At the BEEF-vdW level, HfS (No. 109) shows a cell volume (8 atoms) of 137.9 Å³.
At the PBE level, GdPt<sub>9</sub> (No. 166) shows a cell volume (hexagonal axes, Z = 6) of 1040 Å³.
At the r²SCAN level, Zr<sub>4</sub>Ti<sub>3</sub>Cu<sub>6</sub> (No. 166) shows a cell volume (hexagonal axes) of 622.0 Å³, a number of formula units Z of 3 and a volume per atom of 15.95 Å³.
At the r²SCAN+rVV10 level, MgAgP (No. 129) shows a cell volume of 104.8 Å³, a number of formula units Z of 2 and a volume per atom of 17.47 Å³.
According to SG4, MgCu<sub>4</sub>Tl (No. 216) has a cell volume (24 atoms) of 345.4 Å³ and a volume per atom of 14.39 Å³.
At the Buckingham (force field) level, TiO<sub>2</sub>-II (No. 60) shows a cell volume (12 atoms) of 120.1 Å³.
According to PBEsol, Li2MnN2 (P-3m1) has a cell volume of 41.01 Å³ and a number of atoms in the cell of 5.
At the r²SCAN+U level, AgMnF4 (P21/c) shows a cell volume of 156.2 Å³ and a number of atoms in the cell of 12.
At the r²SCAN+rVV10 level, Cs2TiO3 (Cmcm) shows a cell volume of 548.6 Å³, a number of atoms in the cell of 24 and a volume per atom of 22.86 Å³.
At the r²SCAN+rVV10 level, In3AsTe2 (P-3m1) shows a cell volume (Z = 1) of 161.9 Å³.
According to r²SCAN, Ca<sub>3</sub>Mn<sub>2</sub>O<sub>5</sub> (No. 71) has a cell volume (20 atoms) of 247.7 Å³ and a volume per atom of 12.39 Å³.
According to revPBE, Li2Mo2O5(SeO3)2 (Pmn21) has a cell volume of 2987 Å³ and a number of formula units Z of 12.
At the r²SCAN level, Ba4TiRuO8 (Cmmm) shows a cell volume of 431.7 Å³, a number of atoms in the cell of 28 and a volume per atom of 15.42 Å³.
At the OFR2 level, ZrSiS (No. 129) shows a cell volume of 101.2 Å³ and a number of formula units Z of 2.
At the r²SCAN+SOC level, Ru<sub>5</sub>Ag<sub>3</sub> (No. 38) shows a cell volume (Z = 2) of 243.5 Å³.
At the revPBE level, Nb<sub>3</sub>AlC<sub>2</sub> (No. 194) shows a cell volume of 164.1 Å³ and a number of formula units Z of 2.
According to r²SCAN, MgPt2In (P4/mmm) has a cell volume (4 atoms) of 66.00 Å³ and a volume per atom of 16.50 Å³.
According to r²SCAN+D3(BJ), CaBi<sub>2</sub>S<sub>4</sub> (No. 166) has a cell volume (hexagonal axes) of 530.9 Å³ and a number of formula units Z of 3.
At the LDA level, InNiSb (F-43m) shows a cell volume of 233.3 Å³ and a number of formula units Z of 4.
At the r²SCAN-L level, SnPtO4 (P2/m) shows a cell volume (6 atoms) of 70.06 Å³.
According to MEAM (force field), Fe<sub>4</sub>Al<sub>3</sub> (No. 139) has a cell volume of 175.4 Å³, a number of atoms in the cell of 14 and a volume per atom of 12.53 Å³.
At the PBEsol level, CaCl2 (Fm-3m) shows a cell volume of 290.5 Å³ and a number of formula units Z of 4.
At the PBEsol level, Cs<sub>2</sub>Hg<sub>3</sub>Sn<sub>2</sub>S<sub>8</sub> (No. 2) shows a cell volume of 434.5 Å³ and a number of formula units Z of 1.
At the r²SCAN level, TaCo<sub>2</sub>B<sub>2</sub> (No. 139) shows a cell volume (Z = 2) of 94.72 Å³.